HfTaSi in P4/nmm | rev-vdW-DF2 | average volume per atom: 17.8 A^3/atom
Ag2ClI in P3m1, +0.5% uniaxial strain along [11-20] | GFN1-xTB (tight binding) | average volume per atom: 32.0 A^3/atom
Nd3Ga3Ge2O10S3 in P-62c | PBE0 | average volume per atom: 15.4 A^3/atom
MoLi₃O₃F₃ in R3, No. 146 | MACE-MPA-0 (machine-learned potential) | average volume per atom: 11.0 A^3/atom